Computed values

| formula | symmetry | theory | spin-orbit-induced spin splitting in the valence band [meV] | α (VB spin splitting) [eV Å] | conduction-band spin splitting Δ_c [meV] | coefficient α of the linear-in-k spin splitting in the conduction band [eV Å] |
|---|---|---|---|---|---|---|
| B1 Be2 I1 O3 | R-3c | r²SCAN+SOC | 0.00 | 0.00 | 0.00 | 0.00 |